Calculations on ZrAsTe (space group P4/nmm) with r2SCAN+rVV10 yield a unit cell volume (Z = 2) of 143.8 Å³.
Calculations on AlHg2AgSe4 (space group I-42m) with r2SCAN+rVV10 yield a unit cell volume of 424.8 Å³, a number of formula units Z of 2 and a volume per atom of 26.55 Å³.
With DFT (LDA), we obtain for 3C-SiC (space group F-43m) a unit cell volume (Z = 4) of 80.59 Å³.
Calculations on C6H8O4 (space group P1) with PET-MAD-S 1.6+D3(BJ) (machine-learned potential) yield a unit cell volume of 157.6 Å³ and a number of atoms in the cell of 18.
Calculations on FeNb2Ta3 (space group Cmmm) with DFT-r2SCAN yield a unit cell volume of 202.6 Å³ and a number of atoms in the cell of 12.
With DFT-PBEsol, we obtain for ordered Sn0.5Si0.5O2 (space group C2/m) a unit cell volume (24 atoms) of 460.6 Å³ and a volume per atom of 19.19 Å³.
With r2SCAN+U+rVV10, we obtain for K3WBr2Cl6 (space group C2/m) a unit cell volume (24 atoms) of 749.5 Å³.
Calculations on V2TiO7 (space group Pa-3) with DFT-HSE06 yield a unit cell volume (40 atoms) of 624.4 Å³ and a volume per atom of 15.61 Å³.
Calculations on Gd4O3(O2)3 (space group Cm) with r2SCAN+rVV10 yield a unit cell volume of 346.8 Å³ and a number of formula units Z of 2.
With r2SCAN+U+rVV10, we obtain for C6H12K2MnN8O16 (space group P-1) a unit cell volume of 460.8 Å³ and a number of atoms in the cell of 45.
Calculations on HgRbCsGeSe4 (space group I-4) with PET-OMAD-S (machine-learned potential) yield a unit cell volume (Z = 2) of 522.7 Å³ and a volume per atom of 32.67 Å³.
Calculations on SnCdO2 (space group P4mm) with vdW-DF-cx (remark: doubtful: it relaxed to a cell whose proportions differ from the given one's by over 8%) yield a unit cell volume (4 atoms) of 65.60 Å³.